Computed values

double perovskite Ba2YSbO6 by r²SCAN -> electronic band gap at 300 K from the r2SCAN meta-GGA 3.88 eV